DFT results

- BGa<sub>3</sub>P<sub>4</sub> in P-4m2: MS0 unit cell volume 142.8 Å³, number of atoms in the cell 8